Computed values

crystal & space group & case & theory & remark & result \\
\hline
AgZnIrF₆ & P3̄1c, trigonal & at a temperature of 300 K & r2SCAN & - & κ_L 1.6 W/m·K; κ_lat without phonon-isotope scattering 1.6 W/m·K; κ_ph with boundary scattering for 100 nm grains 1.4 W/m·K; lattice thermal diffusivity α_L 0.63 mm²/s; isochoric heat capacity per unit volume 2.48 MJ/(m³ K); heat-capacity-weighted anharmonic phonon linewidth as a percentage of frequency 4.0 \\
BaGe₂P₂ & P4₂mc, tetragonal & at a temperature of 600 K & r2SCAN & - & phononic part of the thermal conductivity for heat flow along the crystallographic a axis 1.1 W/m·K; κ_ph ∥ b 1.1 W/m·K; κ_L along c 1.1 W/m·K \\
KNdSiS₄ & P2₁, monoclinic & at a temperature of 600 K & r2SCAN+rVV10 & - & κ_L 0.59 W/m·K; κ_lat without phonon-isotope scattering 0.60 W/m·K; κ_ph with boundary scattering for 100 nm grains 0.54 W/m·K; lattice thermal diffusivity α_L 0.37 mm²/s; isochoric heat capacity per unit volume 1.60 MJ/(m³ K); heat-capacity-weighted anharmonic phonon linewidth as a percentage of frequency 6.7 \\
CrMo₂Se₄S₂ & Pc, monoclinic & at a temperature of 600 K & r2SCAN+rVV10 & metallic, and in good metals electrons carry most of the heat; the lattice part leaves out scattering by electrons, so may be too high & κ_L 15 W/m·K; κ_lat without phonon-isotope scattering 16 W/m·K; κ_ph with boundary scattering for 100 nm grains 9.1 W/m·K; lattice thermal diffusivity α_L 7.3 mm²/s; isochoric heat capacity per unit volume 2.08 MJ/(m³ K); heat-capacity-weighted anharmonic phonon linewidth as a percentage of frequency 0.87 \\